DFT results

Task: estimate the DFT-r2SCAN result for Li2Pb2CuB4O10 (C2/c, monoclinic).
Answer: C44 52.1 GPa, C55 51.4 GPa, C66 40.5 GPa, C15 -32.9 GPa, C25 2.5 GPa and C35 -29.6 GPa

Q: What does r²SCAN+rVV10 and r²SCAN give for CaAu2F12 (C2, monoclinic)?
A: The C44 is 7.9 GPa, the C55 is 12.3 GPa, the C66 is 6.5 GPa, the C15 is 3.5 GPa, the C25 is -4.5 GPa and the C35 is -2.3 GPa.

Task: estimate the DFT-r2SCAN result for Ca2YPt4Ga3 (P-4m2).
Answer: C11 117 GPa, C12 80.0 GPa, C13 93.0 GPa, C33 175 GPa, C44 28.3 GPa and C66 33.1 GPa

Task: estimate the r²SCAN+U result for LaMgCrSnO6 (Pc, monoclinic).
Answer: C11 298 GPa, C12 137 GPa, C13 115 GPa, C22 316 GPa, C23 108 GPa and C33 286 GPa

Task: estimate the r²SCAN+rVV10 and r²SCAN result for defect chalcopyrite zinc indium selenide.
Answer: C11 53.5 GPa, C12 32.9 GPa, C13 29.8 GPa, C33 54.7 GPa, C44 27.7 GPa and C66 31.8 GPa

Q: What does DFT-r2SCAN give for Sc6PSe2S3 (C2/m, monoclinic)?
A: The C44 is 75.9 GPa, the C55 is 73.1 GPa, the C66 is 58.0 GPa, the C15 is -18.8 GPa, the C25 is 19.4 GPa and the C35 is -0.5 GPa.

Task: estimate the DFT-r2SCAN result for CoNi2Ir (I-4m2, tetragonal).
Answer: C11 329 GPa, C12 168 GPa, C13 206 GPa, C33 341 GPa, C44 154 GPa and C66 137 GPa

Task: estimate the DFT-r2SCAN result for olivine-type Tm2ZnS4.
Answer: C44 34.5 GPa, C55 34.1 GPa and C66 31.6 GPa

Q: What does DFT-r2SCAN give for Ag2InBS4 (I-4, tetragonal)?
A: The C16 is 0.3 GPa.

Task: estimate the r²SCAN+rVV10 result for C4H12O10Sr (P-1, triclinic).
Answer: C24 0.6 GPa, C25 3.0 GPa, C26 4.2 GPa, C34 -3.4 GPa, C35 14.6 GPa and C36 1.2 GPa

Q: What does r²SCAN+rVV10 give for C8H7N5O2 (P-1, triclinic)?
A: The C45 is -0.5 GPa, the C46 is -1.1 GPa and the C56 is 0.3 GPa.

Task: estimate the DFT-r2SCAN result for UNi4Sn (F-43m).
Answer: C11 209 GPa, C12 134 GPa and C44 57.1 GPa

Q: What does r²SCAN+rVV10 give for Ca8Bi5P (I-4, tetragonal)?
A: The C16 is -5.3 GPa.

Task: estimate the DFT-r2SCAN result for Sr2NiPdP2 (P-6m2, hexagonal).
Answer: C11 156 GPa, C12 79.0 GPa, C13 42.7 GPa, C33 117 GPa and C44 37.0 GPa

Task: estimate the DFT-r2SCAN result for SrYAgSeS2 (Cmcm) (remark: elastically unstable).
Answer: C11 121 GPa, C12 35.5 GPa, C13 24.5 GPa, C22 77.9 GPa, C23 22.0 GPa and C33 84.1 GPa

Q: What does DFT-r2SCAN give for double perovskite La2MgHfO6?
A: The C44 is 99.0 GPa, the C55 is 87.4 GPa, the C66 is 73.7 GPa, the C15 is 2.6 GPa, the C25 is 1.7 GPa and the C35 is -6.1 GPa.

Task: estimate the DFT-r2SCAN result for Y4HfAs5 (I4/m, tetragonal).
Answer: C16 21.3 GPa

Task: estimate the DFT-r2SCAN result for HfZrRh4Zn2 (P4/mmm, tetragonal).
Answer: C11 306 GPa, C12 123 GPa, C13 157 GPa, C33 272 GPa, C44 92.1 GPa and C66 59.7 GPa

Task: estimate the DFT-r2SCAN result for TaPd4Cu3 (I4/mmm, tetragonal).
Answer: C11 246 GPa, C12 155 GPa, C13 158 GPa, C33 224 GPa, C44 88.6 GPa and C66 98.6 GPa

Task: estimate the r²SCAN+U result for KMnCl3·2H2O (P-1).
Answer: C45 2.0 GPa, C46 1.0 GPa and C56 0.6 GPa

Q: What does r²SCAN+rVV10 give for Ba6RhN (C2/m, monoclinic)?
A: The C46 is -3.0 GPa.

Task: estimate the r²SCAN+rVV10 result for C14H14MnN10 (P-1, triclinic).
Answer: C44 6.5 GPa, C55 5.7 GPa, C66 3.8 GPa, C14 0.4 GPa, C15 2.8 GPa and C16 -1.9 GPa

Task: estimate the r²SCAN+rVV10 result for Ba5P4 (Pnma).
Answer: C44 22.7 GPa, C55 15.2 GPa and C66 11.8 GPa

Q: What does DFT-r2SCAN give for CrV2S4 (C2/m, monoclinic)?
A: The C46 is 11.5 GPa.

Q: What does r²SCAN+rVV10 give for Ag3CuIn4Te8 (P-4, tetragonal)?
A: The C11 is 58.6 GPa, the C12 is 40.0 GPa, the C13 is 40.4 GPa, the C33 is 59.0 GPa, the C44 is 21.1 GPa and the C66 is 21.5 GPa.

Q: What does DFT-r2SCAN give for Mn2PtGa (P4/mmm, tetragonal)?
A: The C11 is 178 GPa, the C12 is 96.2 GPa, the C13 is 124 GPa, the C33 is 186 GPa, the C44 is 96.6 GPa and the C66 is 69.0 GPa.

Q: What does DFT-r2SCAN give for EuNi2P4 (Fddd, orthorhombic)?
A: The C44 is 50.6 GPa, the C55 is 66.8 GPa and the C66 is 42.9 GPa.

Task: estimate the r²SCAN+rVV10 result for Ag2ScAlTe4 (I-4, tetragonal).
Answer: C16 -0.1 GPa

Task: estimate the r²SCAN+rVV10 result for C24H38N4NiO4P2S4 (P-1, triclinic).
Answer: C24 -5.7 GPa, C25 -5.6 GPa, C26 0.2 GPa, C34 -12.7 GPa, C35 -8.2 GPa and C36 7.8 GPa

Q: What does r²SCAN+rVV10 give for bismuth disulfide (C2/m, monoclinic)?
A: The C44 is 9.6 GPa, the C55 is 26.4 GPa, the C66 is 30.4 GPa, the C15 is 3.6 GPa, the C25 is 0.3 GPa and the C35 is 4.9 GPa.

Q: What does DFT-r2SCAN give for Sc4Rh2CuAu (R-3m)?
A: The C11 is 185 GPa, the C12 is 99.1 GPa, the C13 is 94.4 GPa, the C33 is 187 GPa, the C44 is 40.2 GPa and the C14 is -4.9 GPa.

Q: What does r²SCAN+U give for O3-type potassium chromite?
A: The C11 is 269 GPa, the C12 is 68.8 GPa, the C13 is 59.6 GPa, the C33 is 248 GPa, the C44 is 63.5 GPa and the C14 is 20.4 GPa.